Task: estimate the r2SCAN+rVV10 result for K3NdSm2S6 (space group C2/m).
Answer: volume of the unit cell 645.4 Å³ and number of formula units Z 2

Task: estimate the PBEsol result for ordered Sc0.5In0.5N (space group P4/mmm).
Answer: unit cell volume 47.76 Å³ and number of atoms in the cell 4

Task: estimate the r2SCAN+U result for Ac2NiScO6 (space group C2/m).
Answer: unit cell volume 256.8 Å³ and number of formula units Z 2

Task: estimate the r2SCAN+rVV10 result for HgZn3S4 (space group P-43m).
Answer: cell volume V 166.1 Å³ and number of formula units Z 1